Computed values

CuZn10GaS12 (Cm) | r2SCANh | atomic volume 19.5 Å³ per atom
orthorhombic CsAlSeS (Ama2, orthorhombic), +0.5% uniaxial strain along [001] | LDA | atomic volume 32.9 Å³ per atom